Computed values

We ran r2SCAN on La₃Rh₇Sn₂ (R3̄m, no. 166) and found that its intensity reflection coefficient at 450 nm is 52 %, its intensity reflection coefficient at 550 nm is 59 %, its intensity reflection coefficient at 633 nm is 61 % and its intensity reflection coefficient at 650 nm is 62 %.
When Y3BiSe2 (P-3m1) is calculated with r2SCAN+rVV10, the intensity reflection coefficient at 450 nm is 26 %, the intensity reflection coefficient at 550 nm is 29 %, the intensity reflection coefficient at 633 nm is 36 % and the intensity reflection coefficient at 650 nm is 38 %.
When HfZn3 (R-3m) is calculated with r2SCAN, the intensity reflection coefficient at 450 nm is 45 %, the intensity reflection coefficient at 550 nm is 54 %, the intensity reflection coefficient at 633 nm is 56 % and the intensity reflection coefficient at 650 nm is 57 %.
When HfPd7P2 (I4/mmm) is calculated with r2SCAN, the intensity reflection coefficient at 450 nm is 55 %, the intensity reflection coefficient at 550 nm is 54 %, the intensity reflection coefficient at 633 nm is 55 % and the intensity reflection coefficient at 650 nm is 55 %.